DFT results

* YFe2Ge2 (space group I4/mmm): r2SCAN mean Bader basin volume V_Bader of Y 15.2 Å^3, mean Bader basin volume V_Bader of Fe 13.8 Å^3, mean Bader basin volume V_Bader of Ge 20.4 Å^3
* Hf2ON2 (space group P1): r2SCAN shifted to the HSE06 gap zero-frequency electronic refractive index 2.49, optical permittivity ε_opt 6.19, RI at 589 nm 2.59, long-wavelength refractive-index anisotropy 0.028, double refraction for 589 nm light 0.034, V-number 20
* LaMn3Ga4O12 (space group Im-3): r2SCAN+U highest lattice vibrational frequency 683 cm-1, zone-center wavenumber νLO of the highest longitudinal mode 663 cm-1, arithmetic mean of the phonon frequencies 368 cm-1, Debye temperature from the mean phonon frequency 705 K, largest gap in the phonon spectrum 0 cm-1, energy of zero-point lattice vibrations 68.4 meV atom⁻¹
* Pd₃Cu(02-21) (space group P-3m1): r2SCAN specific surface energy 1.5 J m⁻²
* Rb2AuI (space group Fm-3m), on the lattice of Cs2AuI: HSE06+BSE EB of the lowest-lying direct exciton 0.898 eV, spectral position of the lowest-energy bright exciton 2.327 eV
* WMoTe₂Se₂ (space group P-6m2), hydrogen interstitial, at the defect's most favorable μ limit: r2SCAN+rVV10 with HSE06 band edges defect formation energy with EF halfway between the VBM and CBM 0.82 eV
* Ag₂As₂Se₅ (space group C2/m): r2SCAN+rVV10 bare Drude plasma energy 1.95 eV, lowest bare plasma energy over all polarisations 0.78 eV, ħω of the lowest plasmon 17.42 eV, solar absorptance of an opaque sample 64 %, visible transmittance T_vis at a film thickness of 10 nm 56 %, width of the hyperbolic region 0.00 eV
* Zr₃₆Cd₁₅In₃N₁₉ (space group P-6m2): r2SCAN density ρ 7.32 g/cm^3, ΔE vs. competing phases 49 meV atom⁻¹, cohesive energy of the solid 5.46 eV atom⁻¹, density of states at the Fermi level 0.34 per eV per atom
* Sc3Sn5 (space group Fddd): r2SCAN V/N 25 A^3/atom
* Ti6PdSe2 (space group P-62m): PET-OMat-S (machine-learned potential) elastic stiffness coefficient c44 64.74 GPa, Hill-averaged Poisson ratio 0.299, aggregate compressional wave velocity VP 5.839 km/s, shear sound speed (polycrystalline) 3.127 km/s, elastic Debye temperature θD 409.1 K
* CoNi₆Ga (space group R-3m): r2SCAN bulk modulus B0 211 GPa
* CsNaZnS2 (space group C2/c), +3% uniaxial strain along [100], other dimensions held: HSE06 average nearest-neighbor distance ⟨dNN⟩ 2.697 Å, shortest S–X distance (X in the first shell) 2.387 Å, longest S–neighbour distance in the first coordination sphere 2.427 Å
* Ti2Ru3Sb2 (space group R3m): r2SCAN largest longitudinal piezoelectric stress constant 1.24 C/m2, largest longitudinal piezoelectric charge coefficient 6.9 pC/N, largest shear piezoelectric strain coefficient 12.9 pC/N, magnitude of the hydrostatic piezoelectric coefficient dh 0.8 pC/N, effective g33 along the optimum direction 15.5 mV m/N, max. thickness-mode k² 1.1 %
* Ba₂AgP (space group R-3m): PBEsol elastic Debye temperature θD 162.4 K
* Mn₂Sn₃O₈(110) (space group C2/m), film thickness 10.5 Å: PBEsol specific surface energy 1.0 J m⁻²
* BeZn₃Se₄ (space group P-43m): Hartree-Fock calculated minimum direct energy gap 9.546 eV
* V₄OF₁₁ (space group C2): r2SCAN+U shifted to the HSE06 gap RI at 589 nm (along b) 1.77, 589 nm refractive index for polarization 51° off the c-axis 1.78, 589 nm refractive index along an indicatrix axis inclined at 34° to a 2.72
* Sr₂GaMoO₆ (space group P2₁/c): r2SCAN+U VB effective density of states at 300 K 1.8e+20 cm^-3, splitting between the top valence band and the next same-spin band 0.00 eV, splitting between the highest spin-up and highest spin-down valence states 1.58 eV
* Ga₃SbN₃As (space group P3m1): AM05 DOS within ~0.2 eV of EF 0.231 states/eV per atom
* Nd₃Ni₆Ga₂ (space group Im-3m): r2SCAN (remark: metallic, and in good metals electrons carry most of the heat) Pugh ratio (K/G) 2.19, speed of longitudinal sound waves 4.32 km/s, vt 2.30 km/s, mean sound velocity vm 2.57 km/s, θD 300 K, glass limit of κ_lat 0.76 W/(m·K)
* NaBeAs (space group P-6m2), in the unit cell of NaBeP: PBEsol lowest optical phonon frequency at Γ (imaginary shown as negative) 142.1 cm-1
* Tl₅At₂F₃ (space group C2/m): HSE06 calculated smallest valence-to-conduction band separation at the same k-point 2.54 eV, calculated energy gap including spin-orbit interaction 1.55 eV, calculated lowest direct bandgap including spin-orbit interaction 2.01 eV
* SrPd₂GeSb (space group P4/nmm): r2SCAN volume-normalized absorption cross section of a small nanosphere in water (400–700 nm) 38 μm²/μm³, volume-normalized absorption cross section of a small nanosphere in water (700–1350 nm) 5.4 μm²/μm³
* Zn₁₉S₁₈ (space group P3m1): HSE06 calculated bandgap 1.9 eV
* ScAg₂Al (space group Fm-3m): r2SCAN electron–phonon mass-enhancement parameter λ 0.32, partial λ of the lowest three phonon branches relative to λ_tot 53 %, superconducting Tc 0.00 K, anisotropic superconducting transition temperature 0.00 K, electronic specific heat coefficient γ including electron-phonon enhancement 4.8 mJ/(K² mol of formula units), total DOS at the Fermi level (both spins) 0.39 per eV per atom
* Hf2PTe2 (space group R-3m): r2SCAN+rVV10 layer exfoliation energy 22.4 meV/Å², E_exfol/atom 56 meV atom⁻¹, monolayer DOS at EF 0.28 per eV per atom, monolayer WF 5.02 eV, monolayer thickness excluding van der Waals radii 6.54 Å
* Ag₂SiO₃ (space group P2₁2₁2₁), hydrogen interstitial, in equilibrium with the host's decomposition products: r2SCAN with HSE06 band edges defect formation energy with EF halfway between the VBM and CBM 0.99 eV
* ScAgAs₂ (space group P4/nmm): r2SCAN formation energy per atom -0.7 eV atom⁻¹
* Y₂CoIr₃Ga₄ (space group P-4m2): r2SCAN stiffness matrix element C11 187 GPa, stiffness matrix element C12 97.5 GPa, stiffness matrix element C13 133 GPa, stiffness matrix element C33 185 GPa, stiffness matrix element C44 30.5 GPa, stiffness matrix element C66 32.8 GPa
* Sr6ZnOs2O12 (space group C2/m): r2SCAN m*_DOS (electrons) 12 m₀, 300 K effective density of conduction-band states NC 1.1e+21 cm^-3, spacing of the two lowest conduction bands in the spin channel of the CBM 0.01 eV, hole effective mass 2.4 m₀, density-of-states mass md* for holes 8.1 m₀, VB effective density of states at 300 K 5.7e+20 cm^-3
* Fe₂AgAl₃ (space group P4/mmm): r2SCAN stiffness matrix element C11 197 GPa, stiffness matrix element C12 82.8 GPa, stiffness matrix element C13 87.1 GPa, stiffness matrix element C33 151 GPa, stiffness matrix element C44 88.7 GPa, stiffness matrix element C66 101 GPa
* yavapaiite-type BaSn(PO₄)₂, oxygen self-interstitial: r2SCAN with HSE06 band edges unpaired electron count at charge +1 1, unpaired electron count at charge 0 0.00, unpaired electron count at charge -1 1, unpaired electron count at charge -2 0.00